Computed values

r²SCAN+U predicts that Na3FeO4 (Fmm2) has a unit cell volume of 400.0 Å³ and a number of atoms in the cell of 32.